First-principles data

| Crystal | Symmetry | Case | Theory | Remark | Result |
|---|---|---|---|---|---|
| cesium hexafluorobismuthate | R-3 | Va_F | HSE06 | - | (0/+) level relative to the valence band maximum 2.92 eV; (0/+) level's depth below the conduction band minimum 2.48 eV; (-/0) level relative to the valence band maximum 4.45 eV; (-/0) level's depth below the conduction band minimum 0.95 eV |
| P63/mmc Mg(0001) on Pnnm RuAs2(001) | - | - | r2SCAN+rVV10 | this method failed a lab check: work of separation | ideal work of separation 2.39 J/m^2 |
| Mg4ZnS4Te | Cm | - | HLE17 | - | harmonic average of the effective mass of holes over crystal directions 0.409 m_e |
| BaNi3 | R-3m | +1.5% biaxial strain in the (0001) plane | MACE-MPA-0 (machine-learned potential) | - | energy difference ΔE with respect to the unstrained lattice 5.966 meV per atom; ⟨σ∥⟩ (tension positive) 3.079 GPa |
| MgHfCu2Ga2 | P-3m1 | - | PBEsol | - | formation energy -0.34 eV per atom |
| Fr2SnCl4 | I4/mmm | - | PBEsol | - | lowest q = 0 optical phonon frequency ν_opt (minus sign if imaginary) -28.52 cm^-1; average high-frequency dielectric constant 4.071; orientationally averaged refractive index in the long-wavelength limit 2.018 |
| YBiFe2O6 | R3 | at 300 K | r2SCAN+U | - | wavenumber below which vibrational modes carry 50% of the heat current 48 cm^-1; wavenumber below which vibrational modes carry 90% of the heat current 172 cm^-1 |
| interface between Er5Si3 and silicon(100), with interfacial Al | - | - | r2SCAN with HSE06 band edges | this method failed its lab check; 4f levels left out | Ec − EF at the interface 0.23 eV; EF − Ev at the interface 0.89 eV |
| potassium iodide (100)/indium niobate (010) | - | - | r2SCAN+rVV10 with HSE06 band edges | - | hole barrier from the film into the substrate 0.788 eV; electron barrier from the substrate into the film 0.630 eV |
| Y2ZrCo2 | Immm | - | r2SCAN | metallic, and in good metals electrons carry most of the heat | B/G ratio 2.30; P-wave velocity VP 4.37 km s⁻¹; transverse speed of sound 2.30 km s⁻¹; vm 2.57 km s⁻¹; Debye temperature 278 K; minimum lattice contribution to the thermal conductivity 0.66 W m⁻¹ K⁻¹ |
| InGaSe2I2 | Cm | +1.5% biaxial strain in the (010) plane, other dimensions held | PET-OMat-S+D3(BJ) (machine-learned potential) | - | lowest q = 0 optical phonon frequency ν_opt (minus sign if imaginary) 13.29 cm^-1 |
| Fe(TeO3)F | P21/c | at 300 K | r2SCAN+U | - | median mean free path (MFP) of heat-conducting phonons 49 nm; median vg of heat-carrying phonons 2.4 km s⁻¹; median lifetime of heat-carrying phonons 16 ps |
| rocksalt magnesium oxide | - | H_i-Li_Mg | HSE06 | shallow levels aren't counted | highest stable charge state q_max 0 e; most negative stable charge state -2 e |
| FeSbO2F2(11-1) slab | C2/c | - | r2SCAN+U | - | surface energy per unit area 0.50 J/m^2 |
| amorphous Si0.84B0.16O1.37N0.36 | - | - | r2SCAN+rVV10 | a learned potential made the glass | density ρ 2.285 g/cm³; Young modulus 80.578 GPa; mean cationic coordination number ⟨CN⟩ 3.781; mean nearest-neighbour bond distance 1.622 angstrom; ΔE_form -2.416 eV per atom |
| ordered Ga0.8Al0.2As | I-4m2 | - | r2SCAN | - | bulk modulus 73 GPa |
| NH4FeBP2O8(OH) | P21/c | - | r2SCAN+U | - | 2p-projected electron count per N site in the occupied bands 4.2; nitrogen 2p band centre (filled states only, valence band top at zero) -6.97 eV; 1s-projected electron count per H site in the occupied bands 0.4; hydrogen 1s band centre (filled states only, valence band top at zero) -7.05 eV; 3d-projected electron count per Fe site in the occupied bands 5.6; iron 3d band centre (filled states only, valence band top at zero) -5.55 eV |
| Th2ZrN3 | P-3m1 | - | r2SCAN | - | density ρ 10.79 g/cm³; signed distance to the hull of all other phases (positive above) 67 meV per atom; crystal binding energy relative to isolated atoms 7.06 eV per atom; electronic DOS g(EF) 0.38 per eV per atom |
| fcc cesium(111) slab | - | Cs-terminated, with Cs beneath | r2SCAN | - | mean tensile surface stress (τ11 + τ22)/2 0.0 N/m |
| CaLaCu10 | Pmmm | - | r2SCAN | - | electronic density of states at the Fermi level N(EF) 0.46 per eV per atom |
| Ce2Sc2Si2O | I4/mmm | - | r2SCAN | - | on-site magnetic moment m_Ce 1.13 μB; on-site magnetic moment m_Si -0.05 μB |
| Tl2WCl6 | I4/mmm | - | r2SCAN+U+rVV10 | - | largest local spin moment inside an integration sphere 1.24 μB |
| strontium chromate | I41/a | Li_Sr, in the growth that favours it most | r2SCAN with HSE06 band edges | - | defect formation energy of the +1 charge state for EF at the valence band edge 1.76 eV; defect formation energy of the -1 charge state for EF at the valence band edge 3.88 eV |
| In2Ga2Se3Te | Pm | sheet, 1 layer | PET-OMAD-S+D3(BJ) (machine-learned potential) | - | formation energy -0.29 eV per atom |